Simulation summary

r2SCAN meta-GGA predicts that Nd3O7Ru [Amm2, orthorhombic] has a maximum atomic-sphere spin moment excluding 4f moments of 1.52 μB and a min E(other magnetic orders) − min E(altermagnetic orders) of -4.8 meV per magnetic atom.
r²SCAN+U predicts that BaTm2NiO5 [Immm] has a maximum atomic-sphere spin moment excluding 4f moments of 1.60 μB.